First-principles data

DFT (r2SCAN) gives a Ni-for-Ru substitution in RuCoCuAl (F-43m, cubic) (site fraction 1/8) (remark: doubtful: it includes the strain energy of another functional's geometry) a ΔE_sub of -0.64 eV.
vdW-DF-cx predicts that a Sn-for-Ga substitution (site 2 of 4) in Ga₄Al₄As₅Sb₃ (P3m1, trigonal) (site fraction 1/12) (remark: doubtful: it includes the strain energy of another functional's geometry) has a ΔE_sub of 0.96 eV.
DFT (r2SCAN) gives an Ag-for-Au substitution in MnPd₉Au₂ (P4/mmm, tetragonal) (site fraction 1/4) a ΔE_sub of 0.11 eV.
rVV10 predicts that a Cl-for-Te substitution in Hf₃S₃Se₂Te (P3m1, trigonal) (site fraction 1/4) has a ΔE_sub of -1.45 eV.
DFT-LDA predicts that Se substituting for S in Ca2SCl2 (R-3m) (1 in 7) (remark: doubtful: it includes the strain energy of another functional's geometry) has a ΔE_sub of 0.55 eV.
DFT-LDA gives a Cd-for-Mg substitution in MgY₂N (P6₃/mmc, hexagonal) (site fraction 1/8) (remark: doubtful: it includes the strain energy of another functional's geometry) a ΔE_sub of -0.39 eV.
DFT (r2SCAN) gives a Tl-for-Hg substitution in Ag₂HgGeTe₄ (I-4, tetragonal) (site fraction 1/4) a ΔE_sub of 0.45 eV.
DFT (r2SCAN) predicts that a Se-for-Te substitution (site 3 of 3) in Ag₂SnTe₃ (Cc, monoclinic) (site fraction 1/18) has a ΔE_sub of -0.21 eV.
hybrid DFT (HSE06) predicts that a Sn-for-Ga substitution in Y₃Pd₄Ga₄ (C2/m, monoclinic) (site fraction 1/12) (remark: doubtful: it includes the strain energy of another functional's geometry) has a ΔE_sub of 0.21 eV.
DFT (PBEsol) predicts that a Fe-for-Ni substitution in ZrNi₂In₅ (C2/m, monoclinic) (site fraction 1/8) has a ΔE_sub of 1.01 eV.
DFT (PBEsol) predicts that Cd substituting for Sn (6-fold site) in CaSn2 (R-3m) (1 in 16) has a ΔE_sub of 0.27 eV.
r2SCAN+rVV10 gives Cd substituting for Zn in Hg3ZnS4 (P-43m) (1 in 4) (remark: doubtful: it includes the strain energy of another functional's geometry) a ΔE_sub of 0.36 eV.
PET-OMat-S (machine-learned potential) gives La substituting for Th (4-fold site) in Th3N4 (R-3m) (1 in 21) a ΔE_sub of 1.57 eV.
DFT (PBEsol) predicts that an I-for-Te substitution (next to 4 Tl and 2 Zr) in Tl₄ZrTe₄ (C2/m, monoclinic) (site fraction 1/12) has a ΔE_sub of -0.39 eV.
r2SCAN+D3(BJ) gives a Se-for-Te substitution (site 2 of 2) in scandium monotelluride (P6₃/mmc, hexagonal) (site fraction 1/16) a ΔE_sub of -0.69 eV.
hybrid DFT (HSE06) gives F substituting for O (site 1 of 2) in CaZn2TeO6 (R3) (1 in 24) a ΔE_sub of -0.35 eV.
r2SCAN+SOC gives a Ca-for-Sr substitution in SrMgPdZn (R3m, rhombohedral) (site fraction 1/13) (remark: doubtful: it includes the strain energy of another functional's geometry) a ΔE_sub of 0.07 eV.
hybrid DFT (HSE06) predicts that a P-for-C substitution in trigonal dititanium carbide (R-3m, rhombohedral) (site fraction 1/12) (remark: doubtful: it includes the strain energy of another functional's geometry) has a ΔE_sub of 0.82 eV.
DFT (r2SCAN) predicts that a Zn-for-Al substitution in MgY₂Al (P4/mmm, tetragonal) (site fraction 1/8) has a ΔE_sub of 0.38 eV.
DFT (r2SCAN) predicts that a La-for-Y substitution (8-fold site) in Y₅Ge₃ (P6₃/mcm, hexagonal) (site fraction 1/20) has a ΔE_sub of 0.45 eV.
DFT (r2SCAN) gives a Zn-for-B substitution in silver tetracyanoborate (P-43m, cubic) (site fraction 1/4) a ΔE_sub of 3.21 eV.
hybrid DFT (HSE06) predicts that Sn substituting for Al (site 1 of 3) in GaAl3N2As2 (Pm) (1 in 12) (remark: doubtful: it includes the strain energy of another functional's geometry) has a ΔE_sub of 2.44 eV.
DFT (r2SCAN) predicts that a Pb-for-Ru substitution in B2 VRu (Pm-3m, cubic) (site fraction 1/16) has a ΔE_sub of 3.16 eV.
DFT (PBEsol) predicts that a Mn-for-Ge substitution in Cr3Si-type V₃Ge (site fraction 1/8) has a ΔE_sub of 0.79 eV.
DFT (PBEsol) predicts that As substituting for Sb (site 3 of 7) in In2Ga2Al3Sb7 (P1) (1 in 14) has a ΔE_sub of -0.25 eV.
DFT (PBEsol) gives Cu substituting for Ru in Ru3Ir (P63/mmc) (1 in 18) a ΔE_sub of 0.94 eV.
MACE-MPA-0 (machine-learned potential) gives an Al-for-Ge substitution in Mn₂Co₃Ge (P-3m1, trigonal) (site fraction 1/6) a ΔE_sub of -0.55 eV.
DFT (r2SCAN) gives a Li-for-Au substitution (12-fold site) in Au₇Cu₂ (P-62m, hexagonal) (site fraction 1/21) a ΔE_sub of -1.29 eV.
HSE06+D3(BJ) gives an I-for-Br substitution in ytterbium oxybromide (P4/nmm, tetragonal) (site fraction 1/8) (remark: doubtful: it includes the strain energy of another functional's geometry) a ΔE_sub of 0.46 eV.
DFT-LDA gives an Au-for-Ir substitution in Y₂IrRh (Fm-3m, cubic) (site fraction 1/8) (remark: doubtful: it includes the strain energy of another functional's geometry) a ΔE_sub of -0.03 eV.
PET-OMat-S (machine-learned potential) predicts that an In-for-Sb substitution in Sc₁₀Sn₃Sb₃ (P31m, trigonal) (site fraction 1/9) has a ΔE_sub of 1.14 eV.
DFT (r2SCAN) predicts that an Ag-for-Ti substitution in TiNbCo₄Al₂ (P-4m2, tetragonal) (site fraction 1/4) (remark: doubtful) has a ΔE_sub of 1.53 eV.